DFT results

Ca1 La2 Te4 [I-42d]
functional: r2SCAN+rVV10
elastic constant C11: 98.9 GPa
elastic constant C12: 23.0 GPa
elastic constant C13: 25.6 GPa
elastic constant C33: 90.9 GPa
elastic constant C44: 20.6 GPa
elastic constant C66: 22.3 GPa